r²SCAN+U gives quadruple perovskite CaCu3Mn4O12 a rms displacement along one axis at 0 K (Ca) of 0.046 Å, a rms displacement along one axis at 0 K (Cu) of 0.038 Å, a rms displacement along one axis at 0 K (Mn) of 0.033 Å and a rms displacement along one axis at 0 K (O) of 0.052 Å.

r²SCAN+U predicts that rhombohedral CrF3 (chromium trifluoride) [R-3c, No. 167] has a rms displacement along one axis at 0 K (Cr) of 0.037 Å and a rms displacement along one axis at 0 K (F) of 0.059 Å.